Rh₂AgCu₃ in P4/mmm by PET-OMat-S (machine-learned potential) => elastic constant C44 81.52 GPa, Poisson's ratio (Hill average) 0.355, longitudinal speed of sound in a polycrystal 4.604 km/s, transverse speed of sound in a polycrystal 2.180 km/s, elastic Debye temperature 305.6 K
Ca₃SnS₄ in P4/mmm, at 6 GPa by LDA => volume 20.3 Å³/atom
C₃H₉Br₂IO in C2/c by PBEsol => formation energy -0.31 eV/atom
B₀.₉₆₇Ru₀.₀₃₃As in F4̄3m, random alloy by HSE06 => computed band gap 0.75 eV
TlNdP₂S₇(110) surface in P2₁/c, top layer S, then TlS by r2SCAN+rVV10 => outer atoms move out from slab middle (S) -0.01 Å
Dy₂ZnS₄ in Pnma by r²SCAN => electron effective mass 0.67 m_e
PdCuAu in Cmcm by r²SCAN => states at the Fermi level 0.29 per eV per atom
CuPN2 in I-42d, -2.4% biaxial strain in the (110) plane by PBEsol+U => mean electronic relative permittivity 5.940, long-wavelength refractive index (mean over directions) 2.437
AgGeTaO₅ in C2/c by r²SCAN => nearest neighbours (Ge–O) 1.75 Å, nearest neighbours (Ta–O) 1.95 Å, nearest neighbours (Ag–O) 2.39 Å
ε-TiH₂ by r²SCAN => colour CIELAB (L*) 78, colour CIELAB (a*) 1, colour CIELAB (b*) 4, colour CIELAB (C*) 4
Ca5SeS4 in C2/m, N on Se's site by r2SCAN with HSE06 band edges => transition level above valence band (+1/0) 0.37 eV, transition level below conduction band (+1/0) 2.87 eV, transition level above valence band (0/-1) 1.22 eV, transition level below conduction band (0/-1) 2.01 eV
RbMoO(PO₄)Cl in P4/nmm by r2SCAN+U => computed band gap 2.33 eV
Sn₂(SO₄)F₂·H₂O in P2₁/c by r2SCAN+rVV10 => elastic constant (C46) -1.7 GPa
LiBe₃BO₅ in Pmn2₁ by r²SCAN => magnetic moment 0.00 μB/atom
TaNbAu₂(010) surface in Cmm2, 6.3 Å thick film by MS-B86bl => work function 4.32 eV
Sc2Rh2Zn in C2/c by r²SCAN => interband ε2 (0.5 eV) 58, interband ε2 (0.75 eV) 41, interband ε2 (1 eV) 32, interband ε2 (1.25 eV) 26, interband ε2 (1.5 eV) 21, interband ε2 (2 eV) 19
CaCu₂ZnO₄ in P4₂/mmc by r²SCAN => largest atomic moment 0.54 μB, magnetisation 0.00 T, lead of parallel spins over the best other order -71 meV per magnetic atom
Li₄BeN₂ in R3̄m by r²SCAN => energy above hull 0.0 meV/atom, cohesive energy 3.51 eV/atom, density 1.66 g/cm³
hexagonal WSi₂ in P6₂22 by r²SCAN => distance to the next valence band 1.20 eV
Ba₃Y₂MoO₉ in P3̄m1 by r²SCAN => volume 15.5 Å³/atom
SrAg₂ZnIn in Imm2 by r²SCAN => interband ε2 (0.5 eV) 50, interband ε2 (0.75 eV) 42, interband ε2 (1 eV) 28, interband ε2 (1.25 eV) 26, interband ε2 (1.5 eV) 30, interband ε2 (2 eV) 13
hexagonal BeO (101̄0) deposited on hexagonal BaAl₂O₄ (0001) by r2SCAN+rVV10 => work of separation 2.45 J/m², shortest distance across 1.63 Å, interface dipole 1.32 eV
V₃O₄F₂ in Pc by r2SCAN+U => hole mass (at 10° from the normal to the bc plane) 6.8 m_e, hole mass (along b) 7.5 m_e, hole mass (at 10° from c) 9.4 m_e
SrTeSe₃ in Pnma, vacant Se site (VSe), 4c position, (x, y, z) = (0.47, 0.25, 0.12), growth chemical potentials minimizing the defect's E_form by r2SCAN+rVV10 with HSE06 band edges (remark: further charges may be stable) => formation energy with Fermi level in mid gap 0.69 eV
orthorhombic WP₂ (010) deposited on tetragonal CuGaS₂ (101) by r2SCAN+rVV10 (remark: this method failed a lab check: work of separation) => work of separation 0.91 J/m²
rock salt BaTe, under biaxial strain of +1.5% in the (110) plane by PBEsol => density 5.148 g/cm³, mean distance to the nearest neighbour 3.481 Å, shortest distance from Ba to its first shell of neighbours 3.481 Å, longest distance from Ba to its first shell of neighbours 3.527 Å, strain normal to the (110) plane -1.120 % [experiment: unstrained BaTe (Fm-3m): density = 5.13 g/cm³ (298 K)]
Sc₆NS₅ in C2/m by r²SCAN => absorption of a small sphere in water (400 to 700 nm) 36 μm²/μm³, absorption of a small sphere in water (700 to 1350 nm) 9.7 μm²/μm³
Cs3Y2PaSe6 in C2/m by r2SCAN+rVV10 => largest spin moment within a sphere 1.18 μB
Cs3Rb2PuO6 in C2/m by r2SCAN+U => electrons per atom (filled shells, Pu 5f) 4.7, band centre from the valence band top (filled shells, Pu 5f) -1.44 eV, electrons per atom (filled shells, O 2p) 4.8, band centre from the valence band top (filled shells, O 2p) -1.38 eV
RbYS2 in R-3m, Mg on Y's site, in the growth that favours it most by r2SCAN+rVV10 with HSE06 band edges => formation energy with Fermi level in mid gap 0.42 eV
NaGa(CO3)2 in R-3 by HSE06 => computed band gap 5.93 eV
Sc₂Au₂Al in P4/mbm by r²SCAN => quadrupole coupling size (Al) 5.81 MHz, highest NQR line (Al) 1.74 MHz